Simulation summary

fcc iridium was studied in GGA-PBEsol (remark: doubtful), where its electron-phonon coupling constant λ equals 0.397. In experiments on it, the electron–phonon coupling constant is 0.33 (by McMillan's formula, from Tc and Debye temperature, assuming mu* = 0.13).